Q: What does r2SCAN give for La2PtCu3 [Fmmm]?
A: The colour CIELAB (L*) is 71, the colour CIELAB (a*) is 4, the colour CIELAB (b*) is -7 and the colour CIELAB (C*) is 8.

Q: What does r²SCAN+rVV10 give for Mg4Bi3 [#220]?
A: The colour CIELAB (L*) is 78, the colour CIELAB (a*) is 2, the colour CIELAB (b*) is -2 and the colour CIELAB (C*) is 3.